Calculated properties

Q: What does r2SCAN+rVV10 give for BaSb2Se4 (Cc)?
A: The cell volume V (Z = 4) is 836.4 Å³ and the volume per atom is 29.87 Å³.

Q: What does MACE-MPA-0 (machine-learned potential) give for Nb₄CN₃ (Pmm2)?
A: The cell volume V is 88.76 Å³ and the number of atoms in the cell is 8.

Task: estimate the r2SCANh result for C15 HfZn₂ (Fd3̄m).
Answer: cell volume V 389.3 Å³, number of formula units Z 8 and volume per atom 16.22 Å³

Q: What does SevenNet-l3i5 (machine-learned potential) give for Ir3Cu5 (P4mm)?
A: The cell volume V (8 atoms) is 106.2 Å³.